{"compound": "CsTaOBr4", "space_group": "C2", "method": "DFT (PBEsol)", "conventional cell volume (Z = 2) [Å³]": 418.2}
{"compound": "GaNa₂KI₄", "space_group": "P2/m", "method": "r2SCAN+rVV10", "conventional cell volume (8 atoms) [Å³]": 286.6}
{"compound": "HfCaF₆", "space_group": "Fm-3m", "method": "HSE06 hybrid DFT", "conventional cell volume (Z = 4) [Å³]": 616.9}
{"compound": "Ni₂HfB₂", "space_group": "Fmmm", "method": "HSE12s", "conventional cell volume (20 atoms) [Å³]": 200.6}
{"compound": "Ga₂ZnMg₃Y₆", "space_group": "Cm", "method": "SevenNet-l3i5 (machine-learned potential)", "conventional cell volume [Å³]": 594.5, "number of formula units Z": 2, "volume per atom [Å³]": 24.77}
{"compound": "Ru₃LaSi₂", "space_group": "P6/mmm", "method": "DFT (PBE)", "conventional cell volume [Å³]": 101.1, "number of atoms in the cell": 6}
{"compound": "Al₂In₂P₃As", "space_group": "R3m", "method": "DFT (PBEsol)", "conventional cell volume (hexagonal axes) [Å³]": 561.9, "number of formula units Z": 3, "volume per atom [Å³]": 23.41}
{"compound": "Cu7PSe6", "space_group": "Pna21", "method": "r2SCAN meta-GGA", "conventional cell volume [Å³]": 1031, "number of atoms in the cell": 56}
{"compound": "Ti5W3C2N2", "space_group": "C2", "method": "PET-OMat-S (machine-learned potential)", "conventional cell volume (Z = 2) [Å³]": 305.1, "volume per atom [Å³]": 12.71}
{"compound": "Mo₂PtO₈", "space_group": "P2/c", "method": "HSE06 hybrid DFT", "conventional cell volume [Å³]": 291.3, "number of formula units Z": 2}
{"compound": "Cu3Te6BrCl2", "space_group": "P1", "method": "DFT (PBEsol)", "conventional cell volume [Å³]": 303.3, "number of formula units Z": 1}
{"compound": "SrB₂H₆", "space_group": "R3m", "method": "optB86b-vdW", "conventional cell volume (hexagonal axes, 27 atoms) [Å³]": 274.9}
{"compound": "NbAlBa₂O₆", "space_group": "Fm-3m", "method": "r2SCAN meta-GGA", "conventional cell volume (40 atoms) [Å³]": 507.6, "volume per atom [Å³]": 12.69}
{"compound": "K2PdI3Br3", "space_group": "R3m", "method": "r2SCAN meta-GGA", "conventional cell volume (hexagonal axes, Z = 3) [Å³]": 953.4, "volume per atom [Å³]": 35.31}
{"compound": "zabuyelite (Li₂CO₃)", "space_group": "C2/c", "method": "HSE06 hybrid DFT", "conventional cell volume (24 atoms) [Å³]": 234.5}
{"compound": "willemite-type Zn₂GeO₄", "method": "HSE06 hybrid DFT", "conventional cell volume (hexagonal axes) [Å³]": 1691, "number of formula units Z": 18, "volume per atom [Å³]": 13.42}
{"compound": "MoTa₂", "space_group": "I4/mmm", "method": "r2SCAN+rVV10", "conventional cell volume (6 atoms) [Å³]": 101.8, "volume per atom [Å³]": 16.96}
{"compound": "Sm2Co15Ga2", "space_group": "R-3m", "method": "r2SCAN meta-GGA", "conventional cell volume (hexagonal axes, Z = 3) [Å³]": 744.4}
{"compound": "Pb₃ZnTe₄", "space_group": "R3m", "method": "r2SCAN meta-GGA", "conventional cell volume (hexagonal axes) [Å³]": 987.4, "number of formula units Z": 3}
{"compound": "LaSr₂N₂", "space_group": "P-3m1", "method": "r2SCAN+rVV10", "conventional cell volume (5 atoms) [Å³]": 123.7, "volume per atom [Å³]": 24.74}
{"compound": "Pt₇Si₄", "space_group": "P-6m2", "method": "rSCAN", "conventional cell volume (11 atoms) [Å³]": 172.1, "volume per atom [Å³]": 15.65}
{"compound": "GeTiO₄", "space_group": "C222₁", "method": "rigid-ion Morse (force field)", "remark": "doubtful", "conventional cell volume [Å³]": 528.5, "number of atoms in the cell": 24}
{"compound": "Ba₂RbSbO", "space_group": "P4/mmm", "method": "MS1", "conventional cell volume [Å³]": 162.8, "number of atoms in the cell": 5, "volume per atom [Å³]": 32.57}
{"compound": "Sn₂Ag₂AuSb", "space_group": "R-3m", "method": "rMS-RPBEl", "conventional cell volume (hexagonal axes) [Å³]": 422.9, "number of atoms in the cell": 18, "volume per atom [Å³]": 23.50}
{"compound": "C₁₅H₁₈O₃S₂", "space_group": "Cc", "method": "r2SCAN+rVV10", "conventional cell volume (152 atoms) [Å³]": 1430}
{"compound": "Ni₂LuB₂C", "space_group": "I4/mmm", "method": "optB88-vdW", "conventional cell volume [Å³]": 128.1, "number of atoms in the cell": 12}
{"compound": "CoLiK₂Cl₆", "space_group": "C2/m", "method": "r2SCAN+rVV10", "conventional cell volume (Z = 2) [Å³]": 453.0, "volume per atom [Å³]": 22.65}
{"compound": "SnIn₄Ag₅", "space_group": "Cm", "method": "r2SCAN meta-GGA", "conventional cell volume [Å³]": 431.8, "number of atoms in the cell": 20}
{"compound": "BaSr2MoSe6", "space_group": "I41/acd", "method": "r2SCAN meta-GGA", "conventional cell volume [Å³]": 2514, "number of formula units Z": 8}
{"compound": "SiSBr₂", "space_group": "C2/c", "method": "HSEsol", "conventional cell volume [Å³]": 1054, "number of formula units Z": 8, "volume per atom [Å³]": 32.94}
{"compound": "RuNiSi4", "space_group": "R-3m", "method": "DFT (PBEsol)", "conventional cell volume (hexagonal axes) [Å³]": 499.9, "number of atoms in the cell": 36}
{"compound": "Mn2Bi", "space_group": "P4/nmm", "method": "DFT (PBEsol)", "remark": "not the ground state", "conventional cell volume [Å³]": 100.8, "number of atoms in the cell": 6}